Simulation summary

Q: What does DFT-r2SCAN give for Cu₃Al in Pm3̄n?
A: The plasma frequency is 5.83 eV, the rms Fermi velocity is 7.44 ×10⁵ m/s and the resistivity times mean free path is 11.7 ×10⁻¹⁶ Ω m².

Q: What does DFT-HSE06 give for TiTa3O6 in R-3?
A: The electronic permittivity is 7.86, the refractive index is 2.80, the birefringence is 0.233, the reflectance below the gap is 0.225 and the electronic polarisability is 21.7 Å³ per formula unit.

Task: estimate the DFT-r2SCAN result for LaSbP₂ in Cm.
Answer: absorption of a small sphere in water (400 to 700 nm) 9.3 μm²/μm³ and absorption of a small sphere in water (700 to 1350 nm) 2.4 μm²/μm³

Q: What does DFT-r2SCAN give for scheelite-type PbWO₄ in I4₁/a?
A: The mean electron mass is 1.10 electron masses.

Task: estimate the DFT-r2SCAN result for SrMoCoP₂ in I4̄m2.
Answer: states at the Fermi level 0.64 per eV per atom

Q: What does DFT-r2SCAN give for Sr₂CdZnO₂S₂ in P3m1 (T/K = 300)?
A: The median free path (heat carriers) is 24 nm, the median speed (heat carriers) is 2.2 km/s and the median lifetime (heat carriers) is 11 ps.

Q: What does DFT-PBEsol give for Sc₃InN₄ in C2/m?
A: The volume is 11.5 Å³ per atom.

Task: estimate the optB88-vdW result for a neutral W-on-Se antisite (next to 2 Mo and 1 V) in WMo2VSe8 in Pmm2 (24-atom cell, from the pure elements).
Answer: defect formation energy 3.85 eV

Q: What does r²SCAN+rVV10 give for C₇H₆CoN₄ in C2/c?
A: The bulk over shear modulus is 3.69, the longitudinal sound speed is 4.04 km/s, the transverse sound speed is 1.80 km/s, the mean sound speed is 2.04 km/s, the Debye temperature is 268 K and the minimum lattice thermal conductivity is 0.83 W/(m K).

Q: What does DFT-r2SCAN give for ZrVPd₆ in P4/mmm?
A: The quadrupole coupling size (V) is 0.326 MHz and the highest NQR line (V) is 0.070 MHz.

Q: What does r²SCAN+rVV10 give for CdIn₂Cl₄ in Pbam?
A: The shear modulus is 10.4 GPa, the Young's modulus is 26.3 GPa, the Poisson ratio is 0.27, the density is 4.16 g/cm³, the hydrostatic bulk modulus is 19.1 GPa and the universal anisotropy index is 0.09.

Q: What does DFT-HSE06 give for the Ba 3d5/2 core level of Ba4In2Te2S5 in P4/mbm?
A: The binding energy from the valence band top is 774.92 eV.

Task: estimate the DFT-r2SCAN result for Y₅Ru₂Sn in I4/mcm.
Answer: magnetisation 0.043 T and spin polarisation at Fermi level 5 %

Task: estimate the DFT-PBEsol result for La₂TaNbO₈ in P2 (strained +0.75% in shear between [100] and [010]).
Answer: calculated smallest direct gap 3.694 eV

Task: estimate the DFT-r2SCAN result for BaPt6Si4 in P1.
Answer: states at the Fermi level per eV per atom of its element (Ba 5d) 0.27, states at the Fermi level per eV per atom of its element (Pt 5d) 0.23 and states at the Fermi level per eV per atom of its element (Si 3p) 0.31

Task: estimate the r²SCAN+rVV10 result for Ba₂AgAuSb₂ in P6̄m2.
Answer: interband ε2 (3 eV) 8.1 and interband ε2 (5 eV) 6.3

Task: estimate the DFT-r2SCAN result for YOF in Pnma.
Answer: hole mass (along a) 1.7 m_e, hole mass (along b) 3.1 m_e and hole mass (along c) 10 m_e

Q: What does DFT-HSE06 give for a neutral La vacancy in Mg6La2Si3 in P31m (66-atom cell, from the pure elements) (remark: doubtful: it includes the strain energy of another functional's geometry)?
A: The defect formation energy is 4.02 eV.

Task: estimate the DFT-PBEsol result for Co₄Cu₅ in I4/mmm (in the unit cell of Co₄Pt₅).
Answer: lowest optical phonon at the zone centre (negative if imaginary) 94.94 cm⁻¹

Task: estimate the DFT-r2SCAN result for Sc2PtCu2AuAl2 in P-4m2.
Answer: absorption of a small sphere in water (400 to 700 nm) 23 μm²/μm³ and absorption of a small sphere in water (700 to 1350 nm) 4.7 μm²/μm³

Task: estimate the DFT-r2SCAN result for Au7Sn in Fm-3m.
Answer: volume 18.2 Å³ per atom

Q: What does DFT-r2SCAN give for CuAu₇ in Fm3̄m?
A: The elastic constant (C11) is 173 GPa, the elastic constant (C12) is 146 GPa and the elastic constant (C44) is 33.7 GPa.

Task: estimate the DFT-r2SCAN result for Rh2O3(II)-type Ga₂O₃.
Answer: energy of formation -2.01 eV per atom
When Ga2O3 (C2/m) is measured, the formation enthalpy is -1083.3 kJ/mol, or -2.2455 eV/atom (298 K).

Task: estimate the DFT-r2SCAN result for a Sm contact to GaN(101̄0).
Answer: interface energy -1.79 J/m²